DFT results

At the r²SCAN+U+rVV10 level, monoclinic C4H8MnN2O6 (C2/c) shows a r.m.s. amplitude of vibration of oxygen parallel to the a axis at 298 K of 0.199 Å, an rms displacement of O along the b axis at 298 K of 0.145 Å and a root mean square atomic displacement (O, ∥ c, 298 K) of 0.179 Å.